DFT results

orthorhombic Y3WB7 [Cmcm, orthorhombic], neutral Y vacancy, Wyckoff position 4c at (0, 0.24, 0.25), Y-rich limit by r²SCAN → unrelaxed formation energy E_f 5.08 eV
orthorhombic GdNiO3, neutral Ni vacancy, nickel chemical potential at its upper limit by r²SCAN+U → unrelaxed formation energy E_f 5.60 eV
orthorhombic Y2Ge5 [Pmmn, orthorhombic], neutral Ge vacancy, Wyck. 2b, frac. coords. 0.25 0.75 0.0, Ge-rich environment by r²SCAN → unrelaxed formation energy E_f 1.27 eV
tetragonal Ca2AuZn4Si3 [P-4m2, tetragonal], neutral Ca vacancy, calcium chemical potential at its upper limit by r²SCAN → unrelaxed formation energy E_f 3.27 eV
monoclinic wolframite ScNbO4, neutral Sc vacancy, scandium chemical potential at its upper limit by r²SCAN → unrelaxed formation energy E_f 16.45 eV, change in total magnetic moment 1 Bohr magnetons
c-TiS2, neutral S vacancy, sulfur chemical potential at its upper limit by r²SCAN → unrelaxed formation energy E_f 2.96 eV, change in total magnetic moment 0.0 Bohr magnetons
cubic SrPd3O4 [Pm-3n, cubic], neutral O vacancy, oxygen chemical potential at its upper limit by r²SCAN → unrelaxed formation energy E_f 3.71 eV, change in total magnetic moment 0.0 Bohr magnetons
α-WSi2, neutral W vacancy, tungsten chemical potential at its upper limit by r²SCAN → unrelaxed formation energy E_f 3.41 eV, change in total magnetic moment 0.0 Bohr magnetons
hexagonal BaHfSi3O9 [P-6c2, hexagonal], neutral Ba vacancy, barium chemical potential at its upper limit by r²SCAN → unrelaxed formation energy E_f 12.31 eV
orthorhombic Ca6Ir2Ag [Immm, orthorhombic], neutral Ir vacancy, Wyckoff 4i, x = 0, y = 0, z = 0.38, iridium-rich growth by r²SCAN → unrelaxed formation energy E_f 1.42 eV, change in total magnetic moment 0.0 Bohr magnetons
Ti3GaC2 MAX phase, neutral C vacancy, carbon chemical potential at its upper limit by r²SCAN → unrelaxed formation energy E_f 3.09 eV, change in total magnetic moment 0.0 Bohr magnetons
rhombohedral MgZnSeS [R3m, rhombohedral], neutral S vacancy, sulfur chemical potential at its upper limit by r²SCAN → unrelaxed formation energy E_f 4.84 eV, change in total magnetic moment 0.0 Bohr magnetons
orthorhombic ordered In0.5Al0.5N [Pmc21, orthorhombic], neutral N vacancy, Wyck. 2b, frac. coords. 0.5 0.37 0.15, N-rich environment by r²SCAN → unrelaxed formation energy E_f 3.28 eV
trigonal Ca4Ta2O9 [P-3c1, trigonal], neutral Ta vacancy, tantalum chemical potential at its upper limit by r²SCAN → unrelaxed formation energy E_f 19.72 eV, change in total magnetic moment 1 Bohr magnetons
tetragonal Mn2Sb [P4/nmm, tetragonal], neutral Sb vacancy, antimony chemical potential at its upper limit by r²SCAN (remark: ends as Mn on Sb's site beside a vacancy of Mn) → unrelaxed formation energy E_f 2.93 eV, change in total magnetic moment -2.8 Bohr magnetons
mackinawite (FeS) [P4/nmm, tetragonal], neutral Fe vacancy, iron chemical potential at its upper limit by r²SCAN+rVV10 → unrelaxed formation energy E_f 0.90 eV
L10-ordered MnGa, neutral Ga vacancy, gallium chemical potential at its upper limit by r²SCAN → unrelaxed formation energy E_f 1.99 eV
trigonal SrBi2O6 [P-31m, trigonal], neutral O vacancy, oxygen chemical potential at its upper limit by r²SCAN → unrelaxed formation energy E_f 2.48 eV, change in total magnetic moment 0.0 Bohr magnetons
hexagonal BaMo3Se3 [P63/m, hexagonal], neutral Se vacancy, selenium chemical potential at its upper limit by r²SCAN → unrelaxed formation energy E_f 3.68 eV, change in total magnetic moment 0.0 Bohr magnetons
SrO2 [I4/mmm], neutral Sr vacancy, Sr-rich by r²SCAN → unrelaxed formation energy E_f 8.32 eV, change in total magnetic moment 2 Bohr magnetons
Mg3ZnSe4 [P-43m], neutral Zn vacancy, Zn-rich by r²SCAN+rVV10 → unrelaxed formation energy E_f 4.51 eV, change in total magnetic moment 2 Bohr magnetons
YAl7N8 [Cm], neutral Al vacancy, site 2a at 0.51 0 0.02, Al-rich by r²SCAN → unrelaxed formation energy E_f 10.16 eV, change in total magnetic moment 1 Bohr magnetons
cubic ordered Ga0.75Al0.25Sb [P-43m, cubic], neutral Sb vacancy, antimony chemical potential at its upper limit by r²SCAN+rVV10 → unrelaxed formation energy E_f 3.98 eV
monoclinic Ta5VC6 [C2/m, monoclinic], neutral Ta vacancy, 2a site (0, 0, 0), Ta-rich conditions by r²SCAN → unrelaxed formation energy E_f 4.79 eV, change in total magnetic moment 1.3 Bohr magnetons